DFT results

r2SCAN+rVV10 predicts that a calcium fluoride (110) (Fm-3m)/SRO(100) (Pnma) junction (remark: an idealized interface; this method failed its lab check) has a high-frequency (clamped-ion) inverse interface capacitance of 8.5 m²/F and an added EOT (electronic response only) of 2.9 Å. r2SCAN+rVV10 gives a lanthanum disilicate (001) (P2_1/c)/titanium aluminide (001) (P4/mmm) junction (remark: an idealized interface; this method failed its lab check) a high-frequency (clamped-ion) inverse interface capacitance of -0.9 m²/F and an added EOT (electronic response only) of -0.3 Å.